Calculated properties

monoclinic Ba$_{2}$OS$_{3}$Si (space group P2$_{1}$/m, no. 11) by PBE → volume of the conventional unit cell (14 atoms) 353.4 Å³, volume per atom 25.24 Å³
CaPtAl2 (space group R3m) by r2SCAN → volume of the conventional unit cell (hexagonal axes, Z = 3) 257.4 Å³
MnP-type GeNi by r2SCAN → volume of the conventional unit cell 106.3 Å³, number of atoms in the cell 8, volume per atom 13.29 Å³
CaCuSnS2 (space group P4/nmm) by r2SCAN → volume of the conventional unit cell (10 atoms) 218.5 Å³
orthorhombic AsSY (space group Pnma, no. 62) by r²SCAN+rVV10 → volume of the conventional unit cell 247.0 Å³, number of formula units Z 4
orthorhombic Se$_{2}$Sn (space group Fdd2, no. 43) by r²SCAN+rVV10 → volume of the conventional unit cell 2457 Å³, number of formula units Z 24, volume per atom 34.13 Å³
monoclinic GaSc$_{3}$Se$_{4}$Te$_{2}$ (space group C2, no. 5) by PET-OMAD-S (machine-learned potential) → volume of the conventional unit cell (Z = 2) 514.6 Å³
trigonal Ba$_{3}$O$_{9}$Ru$_{2}$Sr (space group P$\bar{3}$m1, no. 164) by PBEsol → volume of the conventional unit cell (15 atoms) 212.4 Å³, volume per atom 14.16 Å³
triclinic C$_{38}$H$_{32}$F$_{2}$N$_{2}$Si$_{2}$ (space group P$\bar{1}$, no. 2) by r²SCAN+rVV10 → volume of the conventional unit cell (Z = 1) 730.4 Å³
monoclinic CFe$_{2}$La$_{2}$Si$_{2}$ (space group C2/m, no. 12) by r2SCAN → volume of the conventional unit cell (Z = 2) 256.8 Å³
monoclinic Al$_{2}$N$_{4}$ScY (space group P2/m, no. 10) by SevenNet-l3i5 (machine-learned potential) → volume of the conventional unit cell (8 atoms) 86.23 Å³
trigonal IMgSbZn (space group P3m1, no. 156) by SevenNet-0 (machine-learned potential) (remark: doubtful: it relaxed to a cell whose proportions differ from the given one's by over 8%) → volume of the conventional unit cell 139.7 Å³, number of formula units Z 1
trigonal Be$_{4}$Cd$_{2}$S$_{3}$Se$_{3}$ (space group P3m1, no. 156) by PET-MAD-S 1.6 (machine-learned potential) → volume of the conventional unit cell 230.5 Å³, number of formula units Z 1
orthorhombic As$_{3}$InSr$_{3}$ (space group Pnma, no. 62) by r²SCAN+rVV10 → volume of the conventional unit cell 818.2 Å³, number of formula units Z 4
cubic AuBa$_{2}$RhZn$_{6}$ (space group Fm$\bar{3}$m, no. 225) by r2SCAN → volume of the conventional unit cell (40 atoms) 945.2 Å³
tetragonal F$_{4}$O$_{4}$Ti$_{3}$ (space group P$\bar{4}$m2, no. 115) by r2SCAN → volume of the conventional unit cell (Z = 1) 128.2 Å³, volume per atom 11.65 Å³